First-principles data

orthorhombic Pb$_3$CdSn$_2$Te$_3$Se$_3$ in Amm2 was studied in PET-OMat-S (machine-learned potential), where its unit-cell volume equals 744.8 Å³ and its number of atoms in the cell equals 24.
monoclinic ScZr$_2$NbC$_4$ in P2/m was studied in r²SCAN, where its unit-cell volume equals 99.20 Å³ and its number of atoms in the cell equals 8.
Within r2SCAN-L, tetragonal LiScAgAl in I$\bar{4}$m2 is found to have a cell volume V of 134.8 Å³ and a number of atoms in the cell of 8.
Within PET-OMat-S (machine-learned potential), tetragonal Ba$_4$CaTe$_5$ in I4/mmm is found to have a unit cell volume of 849.2 Å³, a number of formula units Z of 2 and a volume per atom of 42.46 Å³.
Within PBEsol, orthorhombic indium monosulfide in Pnnm is found to have a unit cell volume of 183.5 Å³ and a number of atoms in the cell of 8.
Within rVV10, trigonal CdGe$_2$Cl$_6$ in P$\bar{3}$m1 is found to have a cell volume V of 231.7 Å³ and a number of formula units Z of 1.
Within MACE-MPA-0 (machine-learned potential), hexagonal HgScAu in P6$_3$/mmc is found to have a cell volume V of 122.7 Å³, a number of atoms in the cell of 6 and a volume per atom of 20.45 Å³.
Within PBEsol, monoclinic Ba$_3$Al$_2$SnO$_8$ in Cm is found to have a unit cell volume of 381.0 Å³ and a number of formula units Z of 2.
Within PET-OMat-S (machine-learned potential), rhombohedral Sr$_2$AuAl in R3m is found to have a unit cell volume (hexagonal axes) of 429.1 Å³ and a number of atoms in the cell of 12.
Within optB88-vdW, MoP in P-6m2 is found to have a unit cell volume of 29.69 Å³ and a number of atoms in the cell of 2.
tetragonal RhPt$_4$Au$_4$ in I4/mmm was studied in PET-OMat-S (machine-learned potential), where its conventional cell volume (Z = 2) equals 295.2 Å³.
AgF2 in Pbca was studied in HSE06, where its unit cell volume (12 atoms) equals 175.8 Å³.
Within r²SCAN, orthorhombic Ca$_2$Ru$_5$B$_4$ in Fmmm is found to have a unit cell volume of 607.6 Å³ and a number of atoms in the cell of 44.
tetragonal SnGe$_2$SiO$_8$ in P$\bar{4}$ was studied in r²SCAN, where its conventional cell volume equals 202.2 Å³ and its number of formula units Z equals 1.
monoclinic AgBi$_2$S$_3$F in P2$_1$/m was studied in PBEsol, where its unit cell volume equals 291.9 Å³ and its number of atoms in the cell equals 14.
CsRbAg2Se2 in P4mm was studied in PBEsol, where its volume of the conventional unit cell equals 169.9 Å³ and its number of formula units Z equals 1.